Calculated properties

* Ba2IrCu in R3m: r2SCAN+D3(BJ) cell volume per atom 34.2 Å³ per atom
* CrS2 in P-3m1: r2SCAN+rVV10 bulk modulus B0 56 GPa
* CdSiAsP in I212121, at 600 K: r2SCAN phonon thermal conductivity along the a axis 4.1 W m⁻¹ K⁻¹, κ_lat (b axis) 4.0 W m⁻¹ K⁻¹, κL,c 3.7 W m⁻¹ K⁻¹
* amorphous Ge31Se57S12: r2SCAN+rVV10 (remark: a learned potential made the glass) harmonic heat capacity at 100 K 0.221 J/g·K, harmonic heat capacity at 150 K 0.272 J/g·K, harmonic heat capacity at 200 K 0.300 J/g·K, harmonic heat capacity at 250 K 0.315 J/g·K, harmonic heat capacity at 300 K 0.325 J/g·K, harmonic heat capacity at 400 K 0.335 J/g·K
* PdSnSb2 in Cmmm: r2SCAN wavenumber of the lowest-lying optical phonon at the Brillouin zone centre (negative if imaginary) 56.35 cm^-1
* Ra(OH)2·H2O in Pmc21: r2SCAN + SOC spin-orbit-induced spin splitting in the valence band 17 meV, k-linear spin-splitting coefficient of the valence band 0.26 eV Å, SOC-induced conduction-band spin splitting 1 meV, conduction-band spin-splitting coefficient α 0.11 eV Å
* Mg2SnS4 in Pnma, Mg vacancy, site 4c at 0.23 0.25 0.5: HSE06 (remark: further charges may be stable) (+4/+2) level relative to the valence band maximum 0.23 eV, (+4/+2) level's depth below the conduction band minimum 3.01 eV, (+2/0) level relative to the valence band maximum 0.89 eV, (+2/0) level's depth below the conduction band minimum 2.35 eV, (0/-2) level relative to the valence band maximum 1.39 eV, (0/-2) level's depth below the conduction band minimum 1.85 eV
* Zr8C3N3S2 in P-3m1: r2SCAN cell volume per atom 13.9 Å³ per atom
* Y3PdAl3Si2 in P-62m: r2SCAN electrical resistivity at 300 K 49.0 μΩ-cm
* AsOF in P21: r2SCAN+rVV10 upper limit of the energy barrier to polarisation reversal 351 meV/atom, upper bound on the ideal switching field 88.5 MV/cm, excess energy of the non-polar reference phase over the polar crystal 351 meV/atom
* Ba3Se2S in C2/c, at 600 K: r2SCAN+rVV10 median MFP of heat-carrying phonons 21 nm, κ-weighted median phonon speed 1.9 km/s, median relaxation time τ of the heat carriers 9.9 ps
* RhPd in P-6m2, on the lattice of PtPd: r2SCAN near-EF spin polarization -44.92 %, highest spin moment of any atom 1.298 μ_B
* VAu3 in P4/nmm: AM05 density of states within about 0.2 eV of the Fermi energy 0.745 states/eV per atom
* rock-salt PbSe in Fm-3m: r2SCAN ΔHf -0.68 eV per atom; vs expt.: formation enthalpy -102.9 kJ/mol, or -0.5332 eV/atom (298 K)
* TmPdZn in P-62m: r2SCAN phonon contribution to the resistivity at T = 300 K along the best-conducting axis 37.58 μΩ-cm
* Sr3C3Te in P-6m2: r2SCAN max. thickness-shear k² 28.2 %, maximum effective transverse piezoelectric coefficient e31,f 1.34 C/m2, highest piezoelectric harvester figure of merit 14.6 GPa